First-principles data

SrIn2P4O14 (C2/c) by r²SCAN => E(VB) − E(VB−1) 0.00 eV